First-principles data

compound & symmetry & method & result \\
\hline
tetragonal AlMg$_4$Ca$_5$ & P4/mmm, No. 123 & r2SCAN & conventional cell volume (Z = 1) 300.5 Å³; volume per atom 30.05 Å³ \\
tetragonal Al$_5$NbTi$_2$ & I4/mmm, No. 139 & PBEsol & conventional cell volume 250.7 Å³; number of formula units Z 2; volume per atom 15.67 Å³ \\
rhombohedral MoReS$_4$ & R3m, No. 160 & PBE+D3(BJ) & unit cell volume (hexagonal axes) 307.3 Å³; number of atoms in the cell 18; volume per atom 17.07 Å³ \\
Sr2InTaO6 & Fm-3m & PBE & cell volume V (40 atoms) 561.6 Å³ \\
cubic CuWTa$_2$ & Fm$\bar{3}$m, No. 225 & SevenNet-0 (machine-learned potential) & volume of the unit cell (16 atoms) 259.1 Å³; volume per atom 16.19 Å³ \\
trigonal Zr$_4$Hf$_2$CN$_5$ & P3m1, No. 156 & PBEsol & cell volume V (12 atoms) 141.7 Å³; volume per atom 11.81 Å³ \\
LaZrSbO6 & P312 & r2SCAN & cell volume 130.8 Å³; number of formula units Z 1 \\
tetragonal ZnLa$_2$ & I4/mcm, No. 140 & r2SCAN & unit cell volume (Z = 4) 341.7 Å³ \\
orthorhombic GaTi$_3$B & Cmcm, No. 63 & PET-OMAD-S (machine-learned potential) & unit cell volume 289.3 Å³; number of formula units Z 4; volume per atom 14.47 Å³ \\
rhombohedral Ba$_2$OS & R$\bar{3}$m, No. 166 & r2SCAN+rVV10 & cell volume (hexagonal axes, Z = 3) 314.3 Å³; volume per atom 26.19 Å³ \\
Ti2Cl & P-3m1 & rev-vdW-DF2 & volume of the unit cell (Z = 2) 108.0 Å³ \\
rocksalt strontium monotelluride & - & vdW-DF-C09 & unit cell volume 286.9 Å³; number of formula units Z 4 \\